Computed values

Calculations on monoclinic CaAg2TlF8 [P2/m, No. 10] with r²SCAN yield a plasma frequency ωp of 0.58 eV, a Fermi velocity vF (rms) of 0.79 ×10⁵ m/s, a bulk resistivity × electron mean free path of 128 ×10⁻¹⁶ Ω m², a minimum plasma frequency of 0.28 eV, a highest plasma frequency ωp in any direction of 0.90 eV and a best-axis ρλ of 57.1 ×10⁻¹⁶ Ω m².
With r²SCAN, we obtain for Sc6Sn2P [P-62m] a plasma frequency ωp of 2.15 eV, a Fermi velocity vF (rms) of 2.12 ×10⁵ m/s, a bulk resistivity × electron mean free path of 25.3 ×10⁻¹⁶ Ω m², a minimum plasma frequency of 1.72 eV, a highest plasma frequency ωp in any direction of 2.82 eV and a best-axis ρλ of 15.8 ×10⁻¹⁶ Ω m².
With r²SCAN, we obtain for tetragonal Y5GeAs4 [I4/m, No. 87] a plasma frequency ωp of 2.82 eV, a Fermi velocity vF (rms) of 4.48 ×10⁵ m/s, a bulk resistivity × electron mean free path of 31.0 ×10⁻¹⁶ Ω m², a minimum plasma frequency of 2.58 eV, a highest plasma frequency ωp in any direction of 3.26 eV and a best-axis ρλ of 22.8 ×10⁻¹⁶ Ω m².
With r²SCAN, we obtain for tetragonal Ga3Ni12Mg [P4/mmm, No. 123] a plasma frequency ωp of 3.59 eV, a Fermi velocity vF (rms) of 3.31 ×10⁵ m/s, a bulk resistivity × electron mean free path of 14.4 ×10⁻¹⁶ Ω m², a minimum plasma frequency of 2.87 eV, a highest plasma frequency ωp in any direction of 3.90 eV and a best-axis ρλ of 12.1 ×10⁻¹⁶ Ω m².